monoclinic FeCo₆Ga₃ (P2₁/m)
functional: r2SCAN
mean Bader effective charge QB of Fe: 0.34 e
mean Bader effective charge QB of Co: -0.18 e
mean Bader effective charge QB of Ga: 0.25 e

DyPt2Ge2 (I4/mmm)
functional: r2SCAN+rVV10
density: 12.76 g cm⁻³
energy above the convex hull of competing phases: 89 meV atom⁻¹
DOS at the Fermi level: 0.51 per eV per atom

Cs3SrBiZrTe3 (P-1)
functional: r2SCAN
highest principal lattice thermal conductivity (LTC) at 300 K from an r2SCAN phonon BTE calculation: 0.29 W/m-K

monoclinic Ca₃HfZr₂N₆ (C2/m), Pr_Ca, 2a site at (0, 0, 0)
functional: HSE06
remark: 4f levels left out
(+/0) donor level above the valence band: 1.41 eV
(+/0) donor level below the conduction band: 0.00 eV

orthorhombic Li₂NiH₅ (Cmcm)
functional: r2SCAN
net magnetization: 0.00 Bohr magnetons per atom

orthorhombic SrAl₂S₄ (Fddd), V_Sr, 8b position, fractional coordinates 0.12, 0.12, 0.62, optimal growth conditions for forming the defect
functional: r2SCAN with HSE06 band edges
remark: further charges may be stable
formation energy (charge +3, Fermi level at VBM): 1.73 eV
formation energy (charge 0, Fermi level at VBM): 2.75 eV
formation energy (charge -1, Fermi level at VBM): 3.72 eV
formation energy (charge -2, Fermi level at VBM): 5.11 eV

cubic TiIrZnAl (F4̄3m)
functional: r2SCAN
energy above the convex hull: 0.0 meV atom⁻¹
atomisation energy per atom: 4.96 eV atom⁻¹
density: 9.65 g cm⁻³
heat of formation with spin-orbit effects included: -0.734 eV atom⁻¹

(101) tetragonal AgZn₂InS₄ surface (I4̄2m), terminated by half a plane of Ag, with S beneath, from the bulk band edges
functional: r2SCAN
surface ionization potential: 6.01 eV

triclinic Cu₃Nb₂O₈ (P1̄), V_O⁰
functional: r2SCAN
vacancy-induced change in total magnetic moment: 2 μ_B

rhombohedral Ga₃O₃(PO₄) (R3m), vanadium atom occupying a Ga lattice site, Δμ at the growth limit of lowest defect ΔHf
functional: r2SCAN with HSE06 band edges
formation energy (charge +2, Fermi level at VBM): -4.47 eV
formation energy (charge +1, Fermi level at VBM): -2.80 eV
formation energy (charge -1, Fermi level at VBM): 5.88 eV

monoclinic Co₃Au₃Ag₂ (Pm), lattice parameters set to Co₃Au₃In₂ values
functional: HSE06
mean density of states in a window of roughly ±0.4 eV centred on EF: 0.288 states/eV per atom
maximum spin magnetic moment on a single atom: 2.067 μ_B

tetragonal ScAu₄ (I4/m)
functional: r2SCAN
L* value: 80
CIE 1976 a* coordinate: 1
color parameter b*: 4
C* (CIELAB color): 4

rock-salt GaTe (Fm-3m), at 300 K
functional: r2SCAN
phonon frequency at 50% of cumulative κ_lat (grain size 100 nm): 74 1/cm
phonon frequency at 90% of cumulative κ_lat (grain size 100 nm): 102 1/cm

Ni₂FeO₂(BO₃) ludwigite
functional: r2SCAN+U
energy above the convex hull: 0.0 meV atom⁻¹
density: 5.16 g cm⁻³
experiment: density 5.19 g/cm³ (bonaccordite, calculated from X-ray cell)

tetragonal Tb₂O₂Te(103)/cubic InP(110)
functional: r2SCAN+rVV10
work of separation (WoS): 0.877 J/m²
minimum atom–atom distance between film and substrate: 2.28 Å
interface dipole: -0.994 eV

monoclinic Ag₂HgSnTeS₃ (Cm)
functional: r2SCAN+rVV10
average on-site IFC (Ag): 49 N/m
average on-site IFC (Hg): 62 N/m
average on-site IFC (Sn): 194 N/m
average on-site IFC (Te): 110 N/m
average on-site IFC (S): 118 N/m